Within r2SCAN, WTiO4 [Pmn21] is found to have a cell volume (Z = 2) of 130.3 Å³. Within r2SCAN, B1 Ni1 W1 [C2/m] is found to have a cell volume of 123.0 Å³ and a number of atoms in the cell of 12.